First-principles data

Task: estimate the r2SCAN+D4 result for SSi in Cmcm, orthorhombic.
Answer: exfoliation energy 33.0 meV/Å², depth of a free layer's highest filled level below the vacuum's 4.414 eV, net moment of a free layer 0 μB per nm², calculated excess of a free layer's least direct gap over its band gap 0.00 eV and calculated excess of a free layer's band gap over the crystal's 0.98 eV

Q: What does r2SCAN+rVV10 give for Cl6Li2U in P-31c, trigonal?
A: The exfoliation energy is 11.0 meV/Å², the exfoliation energy is 45 meV/atom and the layer ionisation energy is 6.30 eV.

Q: What does optB86b-vdW give for α-GeSe?
A: The exfoliation energy is 33.3 meV/Å².

Task: estimate the r2SCAN+rVV10 result for S3Sn2 in P2_1/m, monoclinic.
Answer: exfoliation energy 19.8 meV/Å², exfoliation energy 79 meV/atom and layer ionisation energy 5.89 eV

Task: estimate the r2SCAN+D4 result for AlGaIr2Te8 in P2/m, monoclinic.
Answer: exfoliation energy 34.7 meV/Å² and exfoliation energy without the dispersion term 19.4 meV/Å²

Task: estimate the r2SCAN+rVV10 result for BaPZr in P4/nmm, tetragonal.
Answer: exfoliation energy 35.4 meV/Å², exfoliation energy 105 meV/atom, layer states at Fermi level 0.44 per eV per atom, layer work function 2.65 eV and layer net moment 0.03 μB per formula unit

Q: What does r2SCAN+rVV10 give for BrCeClH in P6_3mc, hexagonal?
A: The exfoliation energy is 12.4 meV/Å², the exfoliation energy is 43 meV/atom, the layer step in vacuum level is 0.05 eV and the layer net moment is 1 μB per formula unit.

Q: What does r2SCAN+rVV10 give for Sb2Se3 in R-3m, rhombohedral?
A: The exfoliation energy is 19.7 meV/Å², the exfoliation energy is 55 meV/atom and the layer ionisation energy is 5.59 eV.